1. CaSn3O4 (space group P-62c): HSE06 hybrid DFT volume per atom 17.3 Å³ per atom
2. Ba3SeO6 (space group R-3): PBE0 volume per atom 15.7 Å³ per atom
3. PuNiC2 (space group Amm2): r2SCAN meta-GGA volume per atom 12.7 Å³ per atom
4. Sn8Sb4Te3 (space group C2/m): r2SCAN+rVV10 volume per atom 31.3 Å³ per atom